Calculated properties

monoclinic CdHgZn2TeSe3 (Cm)
functional: PBEsol
unit-cell volume (16 atoms): 427.0 Å³
volume per atom: 26.69 Å³

orthorhombic RbCuHfS3 (Cmcm)
functional: r2SCAN
unit cell volume: 537.4 Å³
number of atoms in the cell: 24

In6Ga2As4Sb3P (Fmm2)
functional: PBEsol
conventional cell volume: 1835 Å³
number of atoms in the cell: 64

hexagonal YPtPdIn (P63mc)
functional: PBEsol
volume of the unit cell: 157.5 Å³
number of atoms in the cell: 8